formula & space group & theory & energy above the hull (EAH) [meV/atom] & cohesive energy of the solid [eV per atom] & total density of states (TDOS) at E$_F$ [per eV per atom] & bare electronic specific heat coefficient γ [mJ/(mol K²)] & calculated density [g/cm3] \\
\hline
CaLa12Co6 & Im-3 & r2SCAN & 74 & 4.07 & 0.84 & 37.6 & 6.17 \\